First-principles data

formula & space group & case & method & remark & theoretical largest gap near E_F [eV] & theoretical gap between the highest occupied and lowest unoccupied levels [eV] \\
\hline
strontium gallium oxide SrGa₄O₇ & Pmn2₁ & neutral missing oxygen atom (site 4 of 4), 48-atom supercell & HSE06 & doubtful: the cell isn't fully relaxed & 3.496 & 3.496 \\